Simulation summary

Crystal; Space group; Theory; Result
Sc2V2SiGe; I4mm, No. 107; r2SCAN meta-GGA; "conventional cell volume 202.0 Å³; number of formula units Z 2; volume per atom 16.83 Å³"
Mg4ClF7; Pm, No. 6; PET-MAD-S 1.6 (machine-learned potential); "conventional cell volume 164.5 Å³; number of atoms in the cell 12"
InGa2BP4; P1, No. 1; PET-OMAD-S (machine-learned potential); "cell volume V 304.1 Å³; number of formula units Z 2; volume per atom 19.00 Å³"
Cu4ScInAl2S4Se4; C2, No. 5; HSE06 hybrid DFT; volume of the unit cell (32 atoms) 689.8 Å³
lithium magnesium indium oxide (LiMgInO3); Imm2, No. 44; PET-OMat-S (machine-learned potential); "conventional cell volume 127.5 Å³; number of formula units Z 2"
magnesium cadmium gallium oxide (MgCdGa4O8); F-43m, No. 216; DFT (PBEsol); "cell volume V 616.5 Å³; number of atoms in the cell 56; volume per atom 11.01 Å³"
ZrSi2O6; C222, No. 21; DFT (PBEsol); "cell volume V 309.3 Å³; number of atoms in the cell 18"
NbTa2O6; P-3m1; CHGNet 0.3.0 (machine-learned potential); "conventional cell volume 95.13 Å³; number of atoms in the cell 9"
CdHg4S2Se3; Imm2, No. 44; r2SCAN meta-GGA; "unit cell volume 559.4 Å³; number of formula units Z 2"
InGaCuO4; R3m; r2SCAN+D3(BJ); "unit cell volume (hexagonal axes, Z = 3) 240.2 Å³; volume per atom 11.44 Å³"
HfZr3NbC3N2; Imm2, No. 44; r2SCAN meta-GGA; "volume of the unit cell 244.4 Å³; number of formula units Z 2"
Eu-In-Ir-Sn compound EuIn2IrSn2; Cmcm, No. 63; PBE+U; "volume of the unit cell 592.6 Å³; number of formula units Z 4"